Calculated properties

HSE06 hybrid DFT run on interface between IrSi(001) and Si(111) (remark: an idealized interface; the same calculation in r2SCAN failed its lab check) finished: electron barrier = 0.87 eV, hole barrier = 0.28 eV